Ba5Dy8Zn4O21 (space group I4/m) by r2SCAN (remark: without LO-TO splitting) -> highest zone-center phonon 601 cm⁻¹